Tl2CaTe2 (R-3m, #166), temperature: 300, mass of: Ca, mass: 173.0 by Boltzmann equation in PET-MAD, on a structure that the potential relaxed and DFT didn't, with Ca's mass set to 173 → average κ_L at 300 K (MLIP, BTE, one element's mass modified) 1.00 W/(m·K), lattice thermal conductivity along the most conductive direction at 300 K from the Boltzmann transport equation (machine-learned potential, atomic mass of one element changed) 1.18 W/(m·K), smallest principal value of the MLIP-based BTE lattice thermal conductivity tensor at 300 K with the mass of one element artificially altered 0.63 W/(m·K), ratio of κ_ph along the most conductive direction to that along the least conductive at 300 K with one element assigned a different mass (Boltzmann transport, ML force field) 1.88, average isotopically pure lattice thermal conductivity at 300 K (BTE, machine-learning potential, atomic mass of one element changed) 1.00 W/(m·K), mean relative phonon linewidth at 300 K (BTE, machine-learning potential, one element's mass changed) 2.70 %